DFT results

compound & symmetry & system & theory & remark & result \\
\hline
GeSiAsP & P3m1, No. 156 & - & r2SCAN+rVV10 & - & field gradient Vzz (As) -7.55 ×10²¹ V/m²; field gradient's asymmetry (As) 0.00; quadrupole coupling size (As) 56.8 MHz; highest NQR line (As) 28.4 MHz; field gradient Vzz (P) -6.70 ×10²¹ V/m²; field gradient's asymmetry (P) 0.00 \\
PbBi$_2$TiO$_6$ & R3, No. 146 & - & MACE-MPA-0 (machine-learned potential) & - & formation energy -1.84 eV/atom \\
Ba2ZnN2 & I4/mmm & C on N's site & r2SCAN with HSE06 band edges & - & zero phonon line (hole capture at charge -1) 0.93 eV; relaxation energy (hole capture at charge -1) 0.37 eV; mean phonon energy (hole capture at charge -1) 44 meV; lower bound on the Huang Rhys factor (hole capture at charge -1) 8.3; emission peak if radiative (hole capture at charge -1) 0.56 eV \\
KPt2S3 & R-3m & S vacancy & DD-RSH-CAM & - & transition level above valence band (-1/-2) 2.47 eV; transition level below conduction band (-1/-2) 0.03 eV \\
Rb$_4$SnO$_4$ & P$\bar{1}$, No. 2 & holes & r2SCAN with spin–orbit coupling & The holes are so heavy that they may hop rather than move in bands, which the calculation assumes & Seebeck coefficient at 900 K (doping 1e+18 per cm³) 834 μV/K; Seebeck coefficient at 900 K (doping 1e+19 per cm³) 636 μV/K; Seebeck coefficient at 900 K (doping 1e+20 per cm³) 438 μV/K; Seebeck coefficient at 900 K (doping 1e+21 per cm³) 241 μV/K \\
La$_2$Pd$_5$Si & I4mm, No. 107 & - & DFT (r2SCAN) & - & interband ε2 (3 eV) 10; interband ε2 (5 eV) 8.8 \\
Cs$_2$ScGaS$_4$ & Fddd, No. 70 & - & hybrid DFT (HSE06) & - & calculated least direct gap 3.89 eV; calculated band gap with spin-orbit coupling 3.89 eV \\
C$_{13}$H$_{10}$Cl$_2$O$_3$ & P$\bar{1}$, No. 2 & - & r2SCAN+rVV10 & - & calculated band gap 3.06 eV \\